Simulation summary

* MnWO4 in P2/c: HSEsol net magnetic moment μ 0.8 Bohr magnetons per atom
* orthorhombic PtNO2F6 in Cmmm, +1.6% axial strain along [010] at fixed cross-section: LDA net magnetic moment μ 0.1 Bohr magnetons per atom
* orthorhombic Ba12SrAu5 in Immm: r2SCAN net magnetic moment μ 0.1 Bohr magnetons per atom
* rhombohedral ordered CuCo2Sn0.75Si0.25 in R-3m, at a pressure of 2 GPa: PBEsol net magnetic moment μ 0.0 Bohr magnetons per atom
* rhombohedral Pb2TiO3(TeO3) in R3: HSE06 net magnetic moment μ 0.0 Bohr magnetons per atom
* orthorhombic SmNi2P2 in Fmmm, biaxially strained by +3% in the (001) plane, cell otherwise fixed: PBEsol net magnetic moment μ 0.0 Bohr magnetons per atom
* tetragonal Rh3Sn in I4/mmm: r2SCAN net magnetic moment μ 0.2 Bohr magnetons per atom
* orthorhombic FeCo2Rh in Pnma: BLYP net magnetic moment μ 1.5 Bohr magnetons per atom